{"formula": "Fe3MnN4", "sg": "P-43m", "xc": "DFT-r2SCAN", "calculated band gap [eV]": 0.00}
{"formula": "La2N4UZr", "sg": "P2/m", "xc": "DFT-HSE06", "calculated band gap [eV]": 0.00}